[GGA-PBEsol] tetragonal Ir₅Al₄Ge (P4/mmm, #123), +1% axial strain in the [110] direction: applied uniaxial stress (σ > 0 for tension) = 1.705 GPa